Simulation summary

SrV2O6 (Pnma) / r²SCAN / elastic compliance S11 at 0 K 10.6 1/TPa / elastic compliance S22 at 0 K 5.94 1/TPa / elastic compliance S33 at 0 K 14.8 1/TPa / elastic compliance S12 at 0 K -2.80 1/TPa / elastic compliance S13 at 0 K -4.80 1/TPa / elastic compliance S23 at 0 K -1.31 1/TPa
orthorhombic CaSnO3 / r²SCAN / elastic compliance S11 at 0 K 4.33 1/TPa / elastic compliance S22 at 0 K 4.39 1/TPa / elastic compliance S33 at 0 K 4.99 1/TPa / elastic compliance S12 at 0 K -1.00 1/TPa / elastic compliance S13 at 0 K -1.56 1/TPa / elastic compliance S23 at 0 K -1.20 1/TPa
CoNb3S6 (P6_322) / r²SCAN / S11 + S12 at 0 K 3.99 1/TPa / elastic compliance S13 at 0 K -1.03 1/TPa / elastic compliance S33 at 0 K 8.57 1/TPa